K2LiCoCl6 [#164] by r2SCAN+U+rVV10 => electric field gradient (EFG) Vzz at chlorine nuclei 16.6 ×10²¹ V/m², chlorine electric field gradient (EFG) asymmetry parameter 0.11, absolute value of the nuclear quadrupole coupling constant of chlorine 32.8 MHz, Cl NQR frequency ν_NQR (highest line) 16.4 MHz
Ca6MgAg [#139] by DFT (r2SCAN) => electric field gradient (EFG) Vzz at magnesium nuclei -0.24 ×10²¹ V/m², magnesium electric field gradient (EFG) asymmetry parameter 0.00, absolute value of the nuclear quadrupole coupling constant of magnesium 1.13 MHz, Mg NQR frequency ν_NQR (highest line) 0.339 MHz, electric field gradient (EFG) Vzz at silver nuclei 2.48 ×10²¹ V/m², silver electric field gradient (EFG) asymmetry parameter 0.00
TiVO4 [#31] by r2SCAN+U => electric field gradient (EFG) Vzz at titanium nuclei -3.26 ×10²¹ V/m², titanium electric field gradient (EFG) asymmetry parameter 0.76, absolute value of the nuclear quadrupole coupling constant of titanium 19.5 MHz, Ti NQR frequency ν_NQR (highest line) 3.91 MHz, electric field gradient (EFG) Vzz at vanadium nuclei 6.27 ×10²¹ V/m², vanadium electric field gradient (EFG) asymmetry parameter 0.14
Ce2Rh3Be [R-3m] by DFT (r2SCAN) => electric field gradient (EFG) Vzz at rhodium nuclei 18.5 ×10²¹ V/m², rhodium electric field gradient (EFG) asymmetry parameter 0.50, electric field gradient (EFG) Vzz at beryllium nuclei -0.39 ×10²¹ V/m², beryllium electric field gradient (EFG) asymmetry parameter 0.00, absolute value of the nuclear quadrupole coupling constant of beryllium 0.494 MHz, Be NQR frequency ν_NQR (highest line) 0.247 MHz
Na3USn2Se6 [#12] by r2SCAN+rVV10 => electric field gradient (EFG) Vzz at tin nuclei -0.56 ×10²¹ V/m², tin electric field gradient (EFG) asymmetry parameter 0.52
BaMg4Zn2 [#65] by DFT (r2SCAN) => electric field gradient (EFG) Vzz at barium nuclei 3.67 ×10²¹ V/m², barium electric field gradient (EFG) asymmetry parameter 0.17, absolute value of the nuclear quadrupole coupling constant of barium 20.9 MHz, Ba NQR frequency ν_NQR (highest line) 10.5 MHz, electric field gradient (EFG) Vzz at zinc nuclei -1.07 ×10²¹ V/m², zinc electric field gradient (EFG) asymmetry parameter 0.52
Au2GaBi [Pmmn] by DFT (r2SCAN) => electric field gradient (EFG) Vzz at gallium nuclei -2.50 ×10²¹ V/m², gallium electric field gradient (EFG) asymmetry parameter 0.80, absolute value of the nuclear quadrupole coupling constant of gallium 10.3 MHz, Ga NQR frequency ν_NQR (highest line) 5.70 MHz, electric field gradient (EFG) Vzz at bismuth nuclei -13.2 ×10²¹ V/m²
C2H6O2N4 [P21/c] by r2SCAN+rVV10 => electric field gradient (EFG) Vzz at carbon nuclei 2.71 ×10²¹ V/m², carbon electric field gradient (EFG) asymmetry parameter 0.38, electric field gradient (EFG) Vzz at oxygen nuclei -13.1 ×10²¹ V/m², oxygen electric field gradient (EFG) asymmetry parameter 0.63, absolute value of the nuclear quadrupole coupling constant of oxygen 8.13 MHz, O NQR frequency ν_NQR (highest line) 2.29 MHz